Simulation summary

1. F8MgY2 (#12), under uniaxial strain of +1.5% in the [010] direction: HSE06+BSE electron–hole binding energy of the lowest direct excitonic state 2.287 eV, energy of the lowest optically active exciton 7.589 eV, n_BSE(589 nm) 1.584
2. F3Kr (#14): HSE06+BSE electron–hole binding energy of the lowest direct excitonic state 4.161 eV, energy of the lowest optically active exciton 3.045 eV
3. antifluorite Li2O: HSE06+BSE electron–hole binding energy of the lowest direct excitonic state 0.977 eV, energy of the lowest optically active exciton 6.148 eV, n_BSE(589 nm) 1.833 [observed: refractive index 1.64 (at 590 nm)]
4. Al2S3 (P3m1): HSE06+BSE electron–hole binding energy of the lowest direct excitonic state 0.335 eV, n_BSE(589 nm) 2.500
5. KGa2F7 (Cmmm), on the lattice of KSc2F7: HSE06+BSE electron–hole binding energy of the lowest direct excitonic state 1.070 eV, n_BSE(589 nm) 1.613
6. ordered Hf0.5Zr0.25Ti0.25O2 (#12): G0W0+BSE electron–hole binding energy of the lowest direct excitonic state 0.585 eV, n_BSE(589 nm) 2.172
7. scheelite-type O4ScV, (001) in-plane biaxial strain of -1.5%: G0W0+BSE electron–hole binding energy of the lowest direct excitonic state 0.777 eV, energy of the lowest optically active exciton 3.673 eV, n_BSE(589 nm) 2.397
8. C4F6 (R-3m), at 3 GPa: HSE06+BSE electron–hole binding energy of the lowest direct excitonic state 4.407 eV, energy of the lowest optically active exciton 6.238 eV, n_BSE(589 nm) 1.544
9. O12WY6 (#148), under uniaxial strain of -2.4% in the [0001] direction: HSE06+BSE electron–hole binding energy of the lowest direct excitonic state 1.103 eV, energy of the lowest optically active exciton 4.034 eV, n_BSE(589 nm) 2.163
10. MoO8WZr (#8), +1.5% [010] uniaxial strain, lateral dimensions fixed: G0W0+BSE electron–hole binding energy of the lowest direct excitonic state 0.882 eV, n_BSE(589 nm) 2.029
11. ceria (CeO2): HSE06+BSE (remark: doubtful) electron–hole binding energy of the lowest direct excitonic state 0.445 eV, energy of the lowest optically active exciton 3.350 eV, n_BSE(589 nm) 2.695 [observed: refractive index 2.2 (cubic, at 5000 nm)]
12. ordered Hf0.5Zr0.5O2 (#119), at 5 gigapascals: HSE06+BSE electron–hole binding energy of the lowest direct excitonic state 0.579 eV, energy of the lowest optically active exciton 5.172 eV, n_BSE(589 nm) 2.140
13. C6H12N2O4 (#2): HSE06+BSE electron–hole binding energy of the lowest direct excitonic state 2.861 eV, energy of the lowest optically active exciton 3.932 eV, lowest photon energy hν with α ≥ 10 μm⁻¹ 3.921 eV
14. SnCl3Br (Pmn21): HSE06+BSE electron–hole binding energy of the lowest direct excitonic state 1.914 eV, energy of the lowest optically active exciton 2.967 eV
15. FH2K3 (#164): HSE06+BSE electron–hole binding energy of the lowest direct excitonic state 1.343 eV, energy of the lowest optically active exciton 3.792 eV, n_BSE(589 nm) 1.825
16. BFCl2 (Cmcm), at 3 GPa: HSE06+BSE electron–hole binding energy of the lowest direct excitonic state 2.728 eV, energy of the lowest optically active exciton 5.096 eV, n_BSE(589 nm) 1.746
17. Kr (#194), under uniaxial strain of +1% in the [1-100] direction: HSE06+BSE electron–hole binding energy of the lowest direct excitonic state 2.024 eV, energy of the lowest optically active exciton 6.617 eV, n_BSE(589 nm) 1.449 [observed: Kr (solid, Fm-3m): exciton binding energy 1.53 eV (depends on the exciton model applied); unstrained Kr (solid, Fm-3m): refractive index 1.346 (at 546.1 nm, solid at the triple point)]
18. COS (#160): HSE06+BSE electron–hole binding energy of the lowest direct excitonic state 4.186 eV, energy of the lowest optically active exciton 4.902 eV
19. AsO8VY2 (#119): HSE06+BSE electron–hole binding energy of the lowest direct excitonic state 1.944 eV, energy of the lowest optically active exciton 3.505 eV, n_BSE(589 nm) 1.933
20. BCl2KO3Zn2 (#155), (0001) in-plane biaxial strain of -0.75%: HSE06+BSE electron–hole binding energy of the lowest direct excitonic state 1.090 eV, energy of the lowest optically active exciton 4.841 eV, n_BSE(589 nm) 1.673
21. SSn(100) surface (#87), slab thickness = 5.5 Å: HSE06+BSE electron–hole binding energy of the lowest direct excitonic state 0.846 eV, energy of the lowest optically active exciton 1.204 eV
22. Ca2LaNbO6 (#12): HSE06+BSE (remark: doubtful) electron–hole binding energy of the lowest direct excitonic state 0.762 eV, n_BSE(589 nm) 2.201
23. cubic F6MnZr, (001) in-plane biaxial strain of -0.5%: HSE06+BSE electron–hole binding energy of the lowest direct excitonic state 1.837 eV, n_BSE(589 nm) 1.444
24. Br6Na2Zr (#225): HSE06+BSE electron–hole binding energy of the lowest direct excitonic state 1.341 eV, energy of the lowest optically active exciton 2.698 eV